1. LaNb2N4 in Cmcm: DFT (r2SCAN) reflectance dip wavelength 410 nm, reflectance at the dip 34 %
2. Sr4PtAu in P4/mmm: DFT (r2SCAN) reflectance dip wavelength 390 nm, reflectance at the dip 19 %
3. Sc3Zr3IrTe2 in P-62m: DFT (r2SCAN) reflectance dip wavelength 400 nm, reflectance at the dip 41 %
4. AgMnO3 in Cmmm: r2SCAN+U reflectance dip wavelength 460 nm, reflectance at the dip 31 %
5. MgHf2TiN4 in Imma: DFT (r2SCAN) reflectance dip wavelength 520 nm, reflectance at the dip 13 %
6. Zr3NiRh2Al3 in P-62m: DFT (r2SCAN) reflectance dip wavelength 660 nm, reflectance at the dip 56 %
7. Pd2PtAg9 in P4/mmm: DFT (r2SCAN) reflectance dip wavelength 440 nm, reflectance at the dip 46 %
8. ordered W0.5Mo0.5Rh2 in C2/m: DFT (r2SCAN) reflectance dip wavelength 540 nm, reflectance at the dip 63 %